## SiTeS [I212121]
DFT-r2SCAN results
conventional cell volume (Z = 4): 344.0 Å³

## Ag$_{2}$LiAsTeSe$_{3}$ [P1]
HISS+SOC results
unit cell volume (Z = 1): 210.9 Å³

## BaSr$_{2}$Au [R$\bar{3}$m]
DFT-r2SCAN results
cell volume (hexagonal axes): 579.5 Å³
number of formula units Z: 3
volume per atom: 48.29 Å³

## Sn$_{3}$SSe$_{2}$ [C2/c]
CAM-B3LYP results
cell volume: 686.5 Å³
number of formula units Z: 4

## Fe$_{4}$HfSi$_{3}$ [P4/mmm]
HISS results
unit cell volume: 88.31 Å³
number of formula units Z: 1
volume per atom: 11.04 Å³

## lithium disulfide [P$\bar{6}$2m]
PET-OMat-S (machine-learned potential) results
conventional cell volume (12 atoms): 201.5 Å³
volume per atom: 16.79 Å³

## RbF$_{2}$ [I4/mmm]
DFT-HSE06 results
conventional cell volume (Z = 2): 117.8 Å³

## Cu$_{4}$S$_{3}$ [P6$_{3}$/m]
DFT-r2SCAN results
unit-cell volume (Z = 2): 267.7 Å³

## Hf3Zn5 [Cmcm]
DFT-r2SCAN results
cell volume (Z = 4): 538.2 Å³
volume per atom: 16.82 Å³

## Fe$_{6}$SiSnGe [P$\bar{6}$]
SCAN results
unit-cell volume: 115.9 Å³
number of formula units Z: 1
volume per atom: 12.88 Å³

## Ac$_{5}$O$_{4}$(SeO$_{3}$)$_{2}$Cl$_{3}$ [C2/m]
DFT-r2SCAN results
unit cell volume (Z = 2): 769.2 Å³

## CaBePF [P4/nmm]
DFT-HSE06 results
unit cell volume (8 atoms): 117.0 Å³

## CuFeRu2O6 [Ibca]
r2SCAN+U results
unit-cell volume: 850.4 Å³
number of formula units Z: 8

## In$_{3}$AlSb$_{4}$ [R3m]
PET-MAD-S 1.6 (machine-learned potential) results
conventional cell volume (hexagonal axes): 805.0 Å³
number of formula units Z: 3
volume per atom: 33.54 Å³

## tantalum oxide dichloride [C2/m]
r2SCAN+D4 results
unit cell volume (Z = 4): 325.6 Å³

## Sr$_{2}$Ni$_{2}$In [Cmmm]
DFT-r2SCAN results
unit-cell volume: 243.7 Å³
number of formula units Z: 2
volume per atom: 24.37 Å³

## Ba$_{3}$Sn$_{2}$O$_{5}$S$_{2}$ [I2$_{1}$3]
r2SCAN+rVV10 results
conventional cell volume: 1059 Å³
number of formula units Z: 4

## Cu$_{8}$In [I4/mmm]
DFT-r2SCAN results
unit cell volume (Z = 2): 225.2 Å³

## CsRbKCdF$_{5}$ [Imm2]
DFT (LDA) results
conventional cell volume: 327.2 Å³
number of formula units Z: 2
volume per atom: 18.18 Å³

## HgAsSb [P3m1]
DFT-r2SCAN results
remark: doubtful: it relaxed to a cell whose proportions differ from the given one's by over 8%
volume of the conventional unit cell (Z = 1): 81.66 Å³

## LaInZnTe3 [P21/m]
DFT-r2SCAN results
unit cell volume: 431.0 Å³
number of atoms in the cell: 12

## RbPb2Cl5 [I4/mcm]
r2SCAN+rVV10 results
unit cell volume: 888.6 Å³
number of formula units Z: 4
volume per atom: 27.77 Å³

## Co$_{4}$HfNbSi$_{4}$ [Cmmm]
PET-OMat-S (machine-learned potential) results
unit-cell volume: 262.3 Å³
number of atoms in the cell: 20

## LiGaSSe [I212121]
SevenNet-0 (machine-learned potential) results
unit cell volume: 356.3 Å³
number of atoms in the cell: 16

## Cu$_{3}$Ir [Pm$\bar{3}$m]
DFT-PBEsol results
volume of the unit cell (Z = 1): 48.46 Å³

## In2CdS4 [Fd-3m]
DFT (LDA) results
volume of the conventional unit cell (Z = 8): 1247 Å³

## Ca$_{2}$SbI [R$\bar{3}$m]
r2SCAN+rVV10 results
volume of the unit cell (hexagonal axes, Z = 3): 410.0 Å³

## magnesium cyanamide [R$\bar{3}$m]
DFT-r2SCAN results
volume of the conventional unit cell (hexagonal axes): 129.6 Å³
number of formula units Z: 3
volume per atom: 10.80 Å³

## Sb$_{2}$SiO$_{5}$ [Cmc2$_{1}$]
DFT-PBEsol results
cell volume V: 429.2 Å³
number of formula units Z: 4

## Al2S3 [Imm2]
DFT-PBEsol results
volume of the conventional unit cell: 212.9 Å³
number of atoms in the cell: 10

## Mg$_{3}$GaN$_{3}$ [R3m]
DFT-r2SCAN results
unit-cell volume (hexagonal axes, 21 atoms): 254.3 Å³

## BaIn4Te7 [P4/mbm]
r2SCAN+rVV10 results
unit cell volume (Z = 2): 783.6 Å³